Computed values

| formula | symmetry | case | theory | remark | result |
|---|---|---|---|---|---|
| tetragonal CeB4 | No. 127 | - | r2SCAN | - | ρ × λ (worst axis) 21.9 ×10⁻¹⁶ Ω m²; spin polarization P of the electric current -30 % |
| hexagonal NiMo2N3 | No. 194 | - | r2SCAN | - | volume 9.7 Å³/atom |
| trigonal GeSi5C6 | No. 156 | - | r2SCAN | - | ion-clamped dielectric constant (r²SCAN) 6.75 |
| Ta2N(10-10) on K3OI(110) | - | - | r2SCAN+rVV10 with HSE06 band edges | this method failed a lab check: a barrier's change between two metals on one substrate | electron injection barrier 0.00 eV; hole injection barrier 2.36 eV |
| hexagonal Zr2Nb2Mn3Fe3Si2 | No. 187 | - | r2SCAN | - | average vacancy-set energy 2.61 eV |
| monoclinic Na3V(CO3)(PO4) | No. 11 | - | r2SCAN+U | - | net magnetization 0.00 μB/atom |
| monoclinic ZrO2 | No. 14 | Sc substitutional on Zr paired with a Sc substitutional on Zr | HSE06 | - | (2−/0) thermodynamic transition level above the valence band edge 1.27 eV; (2−/0) thermodynamic transition level below the conduction band edge 3.94 eV |
| monoclinic Y5GaSe5 | No. 12 | - | r2SCAN+rVV10 | - | volume 26.3 Å³/atom |
| orthorhombic LaPd2Ga | No. 62 | - | r2SCAN | - | hyperbolic bandwidth 0.00 eV; ⟨ε2^inter⟩ (800–2500 nm) 34 |
| tetragonal B2PAs | No. 122 | ε_biax = +1.6% in the (100) plane | GFN1-xTB (tight binding) | - | volume 12.8 Å³/atom |
| orthorhombic CdH2SCl2 | No. 36 | - | r2SCAN+rVV10 | - | a-axis hole effective mass 1.7 m0; hole effective mass along the c axis 3.2 m0; hole mass along the b-axis 9.7 m0 |
| rhombohedral CdSe | No. 160 | electrons as charge carriers | HSE06+SOC | - | Seebeck coefficient at 600 K and a carrier concentration of 1e+18 cm⁻³ -309 μV K⁻¹; Seebeck coefficient at 600 K and a carrier concentration of 1e+19 cm⁻³ -135 μV K⁻¹ |
| Zr6GaBi | Pm-3 | - | r2SCAN | - | L* value 80; a* -2; b* value 6; CIE 1976 a,b chroma 6 |
| triclinic C10H18Br2N4S2Sn | No. 2 | P = 1.5 GPa | HSE06+D3(BJ) | - | calculated minimum direct band gap 4.580 eV |
| Mn2Ni3Ge | R-3m | - | r2SCAN | - | shear elastic modulus 89.1 GPa; elastic modulus (E) 224 GPa; ν 0.26; mass density 7.92 g/cc; bulk modulus of elasticity 153 GPa; universal anisotropy factor AU 0.14 |
| monoclinic SrTiSiO5 | No. 15 | Al substitutional on Si | r2SCAN with HSE06 band edges | - | N_unpaired (q = +3) 2; N_unpaired (q = 0) 1; N_unpaired (q = -1) 0.00 |
| GaOF | Pmmn | - | r2SCAN+rVV10 | - | shear elastic modulus 55.7 GPa; elastic modulus (E) 136 GPa; ν 0.22; mass density 5.46 g/cc; bulk modulus of elasticity 55.5 GPa; universal anisotropy factor AU 3.2 |
| MgCd3S3Se | P3m1 | at 1 GPa | PBEsol | doubtful | average electronic part of the relative permittivity 5.903; orientationally averaged refractive index in the long-wavelength limit 2.430 |
| hexagonal La2AgCd3 | No. 187 | P = 1.5 GPa | HSE06 | - | electronic density of states near the Fermi level (within about 0.2 eV) 0.574 states/eV per atom |
| Y4ZnSe3 | I4/mmm | - | r2SCAN | - | EFG tensor eigenvalue Vzz for Zn 1.54 ×10²¹ V/m²; quadrupole asymmetry parameter for zinc 0.00; magnitude of e²qQ/h at the Zn site 4.53 MHz; highest NQR transition frequency for Zn 1.36 MHz |
| trigonal RuIrPd | No. 156 | - | r2SCAN | - | ε″ (interband, 3 eV) 19; ε″ (interband, 5 eV) 5.5 |
| monoclinic NdYb3S6 | No. 11 | calculated at 600 K | r2SCAN+rVV10 | - | median speed of the phonons responsible for heat conduction along the hardest heat-flow direction 1.4 km s⁻¹; median phonon lifetime (heat-carrying modes, minimum-κ direction) 11 ps |
| gamma-Sn3N4 | - | - | HSEsol | - | elastic tensor component C33 311 GPa; elastic tensor component C44 150 GPa; elastic tensor component C66 150 GPa |
| amorphous Al2O3-GeO2-La2O3 (molar ratio 77.3:18.2:4.5) | - | - | r2SCAN | a learned potential made the glass | low-frequency dielectric constant 10.128 |
| KNaTe | Pnma | - | r2SCAN+rVV10 | - | average on-site harmonic force constant for potassium 26 N/m; average on-site harmonic force constant for sodium 33 N/m; average on-site harmonic force constant for tellurium 50 N/m |
| Ti3TaFe | C2/m | - | r2SCAN | - | formation energy per atom -0.02 eV/atom |
| La2InGa | P4/mmm | - | r2SCAN | - | shear elastic modulus 24.3 GPa; elastic modulus (E) 63.3 GPa; ν 0.30; mass density 6.65 g/cc; bulk modulus of elasticity 53.2 GPa; universal anisotropy factor AU 2.1 |
| Ga3TeSeS | - | Al substitutional on Ga (next to 1 Ga, 1 S and 2 Te) in a sheet, dopant: Al, 16.7% | LDA | doubtful | CBM depth below vacuum 4.15 eV |
| orthorhombic Y5SiBi2 | No. 62 | - | r2SCAN+rVV10 | - | density of states at the Fermi level 0.70 per eV per atom |
| monoclinic BaMg3SiN4 | No. 8 | - | r2SCANh | - | formation energy per atom -1.03 eV/atom |
| antiperovskite Ca3SnN | - | - | r2SCAN | - | net magnetization 0.09 μB/atom |
| triclinic Pt3CTe | No. 2 | - | r2SCAN+rVV10 | - | net magnetization 0.00 μB/atom |